First-principles data

## Mg<sub>3</sub>ZnTe<sub>4</sub> in Pmn2<sub>1</sub>
r²SCAN results
cell volume (16 atoms): 519.8 Å³
volume per atom: 32.49 Å³

## BaCuSb in P6<sub>3</sub>/mmc
CHGNet 0.3.0+D3(BJ) (machine-learned potential) results
volume of the conventional unit cell: 168.0 Å³
number of formula units Z: 2

## InAlN<sub>2</sub> in Cm
PBE results
unit cell volume: 210.0 Å³
number of atoms in the cell: 16
volume per atom: 13.12 Å³

## CsMnInCl<sub>6</sub> in P312
r²SCAN results
volume of the unit cell (Z = 1): 295.8 Å³
volume per atom: 32.86 Å³

## WMn3Al4Si4 in P4/mmm
r²SCAN results
unit-cell volume: 154.4 Å³
number of atoms in the cell: 12

## CrCo<sub>2</sub>Al in I4/mmm
r²SCAN results
unit cell volume (8 atoms): 90.92 Å³

## Li<sub>5</sub>Ni<sub>2</sub>O<sub>2</sub>F<sub>5</sub> in I4/mmm
PBE+U results
unit cell volume: 245.6 Å³
number of atoms in the cell: 28

## K3Sb in P63/mmc
LDA results
cell volume V (8 atoms): 314.0 Å³

## ZrOTe in P4/nmm
r2SCAN+D3(BJ) results
cell volume V: 118.9 Å³
number of formula units Z: 2

## TaNbC<sub>2</sub> in C2/m
PBE results
cell volume (16 atoms): 180.0 Å³

## Sc<sub>2</sub>GaAl<sub>2</sub>N<sub>5</sub> in Imm2
PBEsol results
unit cell volume: 241.1 Å³
number of atoms in the cell: 20
volume per atom: 12.06 Å³

## Sr<sub>3</sub>Sc<sub>2</sub>O<sub>5</sub>Se in P4/mmm
r²SCAN results
unit cell volume (Z = 1): 182.6 Å³
volume per atom: 16.60 Å³

## palladium(II) selenate in C2/c
r2SCAN+rVV10 results
volume of the conventional unit cell (24 atoms): 336.5 Å³

## BaLa in Cmmm
r2SCAN+D3(BJ) results
unit cell volume: 185.1 Å³
number of atoms in the cell: 4

## BaRu<sub>2</sub>C<sub>2</sub> in I4/mmm
PET-OMat-S (machine-learned potential) results
unit cell volume: 169.0 Å³
number of atoms in the cell: 10

## FeTeSe in Pmn2<sub>1</sub>
PBEsol results
unit-cell volume: 108.7 Å³
number of atoms in the cell: 6
volume per atom: 18.12 Å³

## dipotassium disulfide in Immm
r2SCAN+rVV10 results
cell volume (Z = 2): 255.0 Å³

## VRh<sub>2</sub>Pt in P4/mmm
r²SCAN results
unit-cell volume (Z = 1): 55.40 Å³

## K<sub>2</sub>CuAsBr<sub>6</sub> in Fm-3m
r2SCAN+rVV10 results
unit cell volume: 1142 Å³
number of formula units Z: 4

## Fe<sub>7</sub>InN<sub>2</sub> in P4/mmm
PBEsol results
cell volume V (10 atoms): 107.6 Å³

## CsRb<sub>3</sub>Pt<sub>2</sub>Sb<sub>4</sub> in Amm2
PET-OMat-S (machine-learned potential) results
volume of the unit cell: 770.3 Å³
number of atoms in the cell: 20

## SrAgZn<sub>2</sub>Sn in Imm2
HSE06 results
unit cell volume (Z = 2): 232.2 Å³

## CrZrO4 in P2/c
r2SCAN+U results
volume of the unit cell: 122.9 Å³
number of atoms in the cell: 12
volume per atom: 10.24 Å³

## C<sub>2</sub>H<sub>2</sub>KN<sub>9</sub> in P2<sub>1</sub>/c
r2SCAN+rVV10 results
unit-cell volume: 644.6 Å³
number of formula units Z: 4
volume per atom: 11.51 Å³

## In<sub>2</sub>GaAs<sub>2</sub>Sb in P-3m1
PBEsol results
volume of the unit cell: 136.8 Å³
number of formula units Z: 1
volume per atom: 22.80 Å³

## La<sub>4</sub>Zn<sub>2</sub>O in I4/mmm
r²SCAN results
volume of the conventional unit cell: 377.4 Å³
number of formula units Z: 2

## Sr<sub>2</sub>NCl<sub>3</sub> in C2/m
r2SCAN+rVV10 results
unit cell volume: 570.7 Å³
number of atoms in the cell: 24
volume per atom: 23.78 Å³

## Heusler VNi<sub>2</sub>Ga
PET-OMAD-S (machine-learned potential) results
cell volume V: 187.4 Å³
number of atoms in the cell: 16
volume per atom: 11.72 Å³

## SiC<sub>3</sub>O<sub>8</sub> in C2
r²SCAN results
unit-cell volume: 239.8 Å³
number of atoms in the cell: 24

## PtCoNi<sub>6</sub> in Pmm2
EAM (force field) results
volume of the conventional unit cell: 89.20 Å³
number of atoms in the cell: 8

## Zn<sub>4</sub>SeS<sub>2</sub>Te in Cm
PET-OMat-S (machine-learned potential) results
conventional cell volume (16 atoms): 373.2 Å³

## Ni<sub>2</sub>IrPd in Pmmm
r²SCAN results
cell volume (Z = 1): 50.68 Å³
volume per atom: 12.67 Å³